Q: What does r2SCAN with HSE06 band edges give for the Al_Si defect in monoclinic NaSi [C2/c] (8f site at (0.1, 0.46, 0.86), most favorable growth conditions for the defect) (remark: further charges may be stable)?
A: The defect formation energy E^f for a mid-gap Fermi level is 1.02 eV.

Task: estimate the DFT-PBEsol result for trigonal Ru2AgCu5 [P3m1] (uniaxial strain ∥ [0001]: -3%).
Answer: calculated Eg 0.00 eV

Q: What does DFT (r2SCAN) give for trigonal CuSc3O5 [P3m1]?
A: The formation energy per atom is -3.23 eV per atom.

Task: estimate the DFT-PBEsol result for ScCuSnS3 [P21/m].
Answer: electron effective mass 0.56 m₀

Task: estimate the DFT (r2SCAN) result for rhombohedral CaLa2VO6 [R-3].
Answer: lowest q = 0 optical phonon frequency ν_opt (minus sign if imaginary) 65.96 1/cm

Q: What does BEEF-vdW give for tetragonal Li5PS [P4/mmm]?
A: The formation energy per atom is -0.98 eV per atom.

Task: estimate the DFT (r2SCAN) result for tetragonal La2Ni4GaAs3 [P-4m2].
Answer: As 4p contribution to N(EF) in states per eV per As atom 0.29

Q: What does HSE06 + spin-orbit coupling give for electrons in the conduction band of trigonal SrAl2Si2O8 [P-3c1]?
A: The Seebeck coefficient at 600 K and a carrier concentration of 1e+18 cm⁻³ is -489 μV/K and the Seebeck coefficient at 600 K and a carrier concentration of 1e+19 cm⁻³ is -294 μV/K.

Task: estimate the DFT (r2SCAN) result for sodalite-type Ca4Al6O12Te.
Answer: Fröhlich polaron constant α of conduction electrons 2.88, polaron binding energy E_pol (electron) 123 meV, electron effective mass including polaronic renormalisation 0.72 m₀, hole–LO-phonon Fröhlich coupling αh 18.7 and mean longitudinal optical phonon energy 41 meV

Task: estimate the DFT (r2SCAN) result for VMo2Cr [P4/mmm].
Answer: wavelength at the reflectance minimum 420 nm and R at the reflectance dip 57 %

Q: What does DFT (r2SCAN) give for orthorhombic Sr3Rh3Sn [Cmcm]?
A: The Sr 4d contribution to N(EF) in states per eV per Sr atom is 0.30, the Rh 4d contribution to N(EF) in states per eV per Rh atom is 0.67, the Sn 5s contribution to N(EF) in states per eV per Sn atom is 0.055 and the Sn 5p contribution to N(EF) in states per eV per Sn atom is 0.45.

Q: What does r2SCAN+U shifted to the HSE06 gap give for monoclinic Rb2U3TaO12 [C2/m]?
A: The long-wavelength index of refraction is 1.96, the high-frequency relative permittivity is 3.83, the 589 nm refractive index is 2.02, the zero-frequency electronic birefringence Δn(0) is 0.012, the birefringence Δn at 589 nm is 0.011 and the Abbe number Vd is 21.

Q: What does hybrid DFT (HSE06) give for monoclinic Zn2Cr2O7 [C2/c]?
A: The calculated Eg is 1.59 eV.

Task: estimate the DFT (r2SCAN) result for tetragonal BaAgO2 [P4/mmm].
Answer: L* (CIELAB colour) 56, CIELAB a* 19, CIELAB yellow-blue coordinate b* 26 and C* value in CIELAB color space 33

Q: What does DFT (r2SCAN) give for tetragonal Ta4N5 [I4/m]?
A: The solar absorptance at zero transmittance is 36 %, the visible light transmittance of a 10 nm film is 20 %, the width of the hyperbolic region is 0.81 eV and the mean interband ε″ (800–2500 nm) is 10.

Q: What does r2SCAN+rVV10 give for triclinic Cs8CrO5(N3)3F [P1]?
A: The formation energy per atom is -1.15 eV per atom.